Calculated properties

* Ibam Ba2ZnAs2(110) on R-3m NaHF2(01-12): r²SCAN+rVV10 with HSE06 band edges valence offset (film less substrate) 7.34 eV, conduction offset (film less substrate) -0.955 eV
* Sr3As2 (Pnma), electrons: r²SCAN with spin–orbit coupling Seebeck coefficient at 600 K (doping 1e+18 per cm³) -573 μV/K, Seebeck coefficient at 600 K (doping 1e+19 per cm³) -382 μV/K, Seebeck coefficient at 600 K (doping 1e+20 per cm³) -231 μV/K, Seebeck coefficient at 600 K (doping 1e+21 per cm³) -109 μV/K
* Ni5SbP (P4/mmm): r2SCAN meta-GGA states at the Fermi level per eV per atom of its element (Ni 3d) 0.76, states at the Fermi level per eV per atom of its element (Sb 5s) 0.040, states at the Fermi level per eV per atom of its element (Sb 5p) 0.50, states at the Fermi level per eV per atom of its element (P 3p) 0.37
* GaFeDy3Se7 (P6_3): r2SCAN meta-GGA mean spins with what they induce (Fe) 3.88 μB